Computed values

At the HSE06 + SOC level, the junction between Al$_{x}$Ga$_{1-x}$N (x = 0.375) and Al$_{x}$Ga$_{1-x}$N (x = 0.5) (substrate: AlN(0001)) shows an electron barrier from the first layer into the second of 0.194 eV, a calculated first layer's gap of 4.133 eV and a calculated second layer's gap of 4.367 eV. According to HSE06 + SOC, the junction between indium arsenide and In$_{0.25}$Al$_{0.75}$As$_{0.1875}$Sb$_{0.8125}$ (substrate: InAs(001)) has an electron barrier from the first layer into the second of 1.36 eV, a hole barrier from the first layer into the second of -0.284 eV, a calculated first layer's gap of 0.300 eV and a calculated second layer's gap of 1.38 eV. According to HSE06 + SOC, In0.75Al0.25As0.8125P0.1875/InP on InP(001) has an electron barrier from the first layer into the second of 0.037 eV, a hole barrier from the first layer into the second of 0.290 eV, a calculated first layer's gap of 1.058 eV and a calculated second layer's gap of 1.384 eV. At the HSE06 + SOC level, AlAs0.875P0.125/Al0.8125Ga0.1875As on GaAs(001) shows an electron barrier from the first layer into the second of 0.156 eV, a hole barrier from the first layer into the second of -0.163 eV, a calculated first layer's gap of 1.974 eV and a calculated second layer's gap of 1.967 eV. At the HSE06 + SOC level, the junction between GaAs$_{1-x}$P$_{x}$ (x = 0.0625) and aluminum arsenide (substrate: GaAs$_{0.9375}$P$_{0.0625}$(001)) shows an electron barrier from the first layer into the second of 0.016 eV, a hole barrier from the first layer into the second of 0.551 eV, a calculated first layer's gap of 1.385 eV and a calculated second layer's gap of 1.952 eV. According to HSE06 + SOC, the junction between Mg$_{x}$Zn$_{1-x}$O (x = 0.25) and Mg$_{0.125}$Cd$_{0.125}$Zn$_{0.75}$O (substrate: GaN(10$\bar{1}$0)) has an electron barrier from the first layer into the second of -0.434 eV, a calculated first layer's gap of 3.029 eV and a calculated second layer's gap of 2.411 eV. According to HSE06 + SOC, the junction between Hg$_{0.25}$Mg$_{0.75}$Se$_{0.8125}$Te$_{0.1875}$ and In$_{0.0625}$Al$_{0.6875}$Ga$_{0.25}$Sb (substrate: GaSb(110)) (remark: this method failed a lab check: barrier for electrons) has an electron barrier from the first layer into the second of 0.810 eV. According to HSE06 + SOC, the junction between GaAs$_{1-x}$Sb$_{x}$ (x = 0.875) and aluminum antimonide (substrate: InAs(001)) has an electron barrier from the first layer into the second of 0.535 eV, a hole barrier from the first layer into the second of 0.398 eV, a calculated first layer's gap of 0.487 eV and a calculated second layer's gap of 1.419 eV. At the a dielectric-dependent hybrid + SOC level, β-Al0.25Ga1.75O3/β-AlIn0.25Ga0.75O3 on β-Ga2O3(010) shows an electron barrier from the first layer into the second of 0.361 eV, a calculated first layer's gap of 5.240 eV and a calculated second layer's gap of 5.733 eV. According to HSE06 + SOC, the junction between gallium phosphide and Al$_{x}$Ga$_{1-x}$P (x = 0.125) (substrate: GaP(001)) has an electron barrier from the first layer into the second of -0.061 eV, a hole barrier from the first layer into the second of 0.073 eV, a calculated first layer's gap of 2.218 eV and a calculated second layer's gap of 2.230 eV.